CTAS (Ca3Al3TaSi2O14)
functional: r2SCAN+U, scaled to measurement
Mn²⁺ luminescence energy from r2SCAN+U: 2.02 eV